Simulation summary

compound & symmetry & system & theory & remark & result \\
\hline
tetragonal ZnIr$_{2}$Ta & I4/mmm, No. 139 & - & r²SCAN & - & E$_{hull}$ 0.0 meV/atom; E$_{coh}$ 6.56 eV atom⁻¹; Fermi-level density of states 0.25 per eV per atom; unrenormalised electronic heat capacity coefficient 2.40 mJ/(mol K²); crystal density 17.67 g/cm3; formation energy per atom including spin-orbit coupling -0.633 eV atom⁻¹ \\
orthorhombic nickel disulphide (NiS2) & Pnnm, No. 58 & - & PBEsol+DMFT & - & linear specific heat coefficient γ 10.944 mJ/(mol K²) \\
ScNi2Ga2 & I4/mmm & - & r²SCAN & - & E$_{hull}$ 84 meV/atom; E$_{coh}$ 4.33 eV atom⁻¹; Fermi-level density of states 0.62 per eV per atom; unrenormalised electronic heat capacity coefficient 7.30 mJ/(mol K²); crystal density 6.76 g/cm3 \\
orthorhombic SiSn & Pmma, No. 51 & - & PET-OMAD-S (machine-learned potential) & - & lowest Γ-point phonon frequency excluding acoustic modes (imaginary reported as negative) 59.57 cm^-1; α$_{V}$/3 (300 K) 4.988 10⁻⁶/K; Grüneisen γ(300 K) 0.620; heat capacity at 300 K under constant pressure 45.24 J/(mol K); entropy (298.15 K) 65.92 J/(mol K) \\
tetragonal KTeOF$_{3}$ & P4$_{2}$/n, No. 86 & - & r²SCAN & - & vibrational entropy at 50 K 24.0 J/(mol K); vibrational entropy at 100 K 63.0 J/(mol K); vibrational entropy at 200 K 127.8 J/(mol K); vibrational entropy at 298 K 175.8 J/(mol K); vibrational entropy at 600 K 271.8 J/(mol K); vibrational entropy at 1000 K 345.6 J/(mol K) \\
rhombohedral ScZn$_{2}$SbO$_{6}$ & R3, No. 146 & - & r²SCAN & - & vibrational entropy at 50 K 11 J/(mol K); vibrational entropy at 100 K 46 J/(mol K); vibrational entropy at 200 K 125 J/(mol K); vibrational entropy at 298 K 193 J/(mol K); vibrational entropy at 600 K 344 J/(mol K); vibrational entropy at 1000 K 465 J/(mol K) \\
orthorhombic ZnNi$_{2}$Co & Pmmm, No. 47 & - & r²SCAN & - & E$_{hull}$ 72 meV/atom; E$_{coh}$ 3.94 eV atom⁻¹; Fermi-level density of states 0.72 per eV per atom; unrenormalised electronic heat capacity coefficient 6.76 mJ/(mol K²); crystal density 8.97 g/cm3 \\
tetragonal AlCuSiSe$_{4}$ & I$\bar{4}$, No. 82 & - & r²SCAN & - & vibrational entropy at 50 K 28.7 J/(mol K); vibrational entropy at 100 K 81.2 J/(mol K); vibrational entropy at 200 K 166.6 J/(mol K); vibrational entropy at 298 K 226.8 J/(mol K); vibrational entropy at 600 K 342.3 J/(mol K); vibrational entropy at 1000 K 429.8 J/(mol K) \\
tetragonal Ru$_{2}$W & I4$_{1}$/amd, No. 141 & (001)-oriented surface, slab thickness = 5.9 Å & PBEsol+DMFT & - & linear specific heat coefficient γ 10.920 mJ/(mol K²) \\
tetragonal Bi$_{4}$InAg$_{3}$Ba$_{2}$ & P$\bar{4}$m2, No. 115 & - & r2SCAN+rVV10 & - & E$_{hull}$ 52 meV/atom; E$_{coh}$ 3.14 eV atom⁻¹; Fermi-level density of states 0.23 per eV per atom; unrenormalised electronic heat capacity coefficient 5.3 mJ/(mol K²); crystal density 8.53 g/cm3; formation energy per atom including spin-orbit coupling -0.447 eV atom⁻¹ \\
a-Ti–Cu–B (57 at.% Ti, 33 at.% Cu and 10 at.% B) & - & - & r²SCAN & a learned potential made the glass & lattice vibrational entropy at 300 K 3.51 k_B per atom; ZPVE 40.1 meV/atom \\
tetragonal CuTlK$_{2}$Cl$_{6}$ & I4/m, No. 87 & - & r2SCAN+rVV10 & - & E$_{hull}$ 34 meV/atom; E$_{coh}$ 3.09 eV atom⁻¹; Fermi-level density of states 0.12 per eV per atom; unrenormalised electronic heat capacity coefficient 2.8 mJ/(mol K²); crystal density 3.67 g/cm3; formation energy per atom including spin-orbit coupling -1.461 eV atom⁻¹ \\
hexagonal GaFeMn & P6$_{3}$/mmc, No. 194 & - & r²SCAN & - & E$_{hull}$ 27 meV/atom; E$_{coh}$ 3.72 eV atom⁻¹; Fermi-level density of states 0.45 per eV per atom; unrenormalised electronic heat capacity coefficient 3.21 mJ/(mol K²); crystal density 7.57 g/cm3 \\
monoclinic IrSbS$_{4}$ & C2/m, No. 12 & - & r2SCAN+rVV10 & - & vibrational entropy at 50 K 12.6 J/(mol K); vibrational entropy at 100 K 40.8 J/(mol K); vibrational entropy at 200 K 103.8 J/(mol K); vibrational entropy at 298 K 153.6 J/(mol K); vibrational entropy at 600 K 251.4 J/(mol K); vibrational entropy at 1000 K 326.4 J/(mol K) \\
amorphous Sb46Te54 & - & - & r2SCAN+rVV10 & a learned potential made the glass & lattice vibrational entropy at 300 K 6.09 k_B per atom; ZPVE 16.8 meV/atom \\
tetragonal Pt$_{3}$Mg$_{2}$Sc & P4/mmm, No. 123 & - & r²SCAN & - & E$_{hull}$ 7 meV/atom; E$_{coh}$ 5.14 eV atom⁻¹; Fermi-level density of states 0.29 per eV per atom; unrenormalised electronic heat capacity coefficient 4.08 mJ/(mol K²); crystal density 11.55 g/cm3; formation energy per atom including spin-orbit coupling -1.022 eV atom⁻¹ \\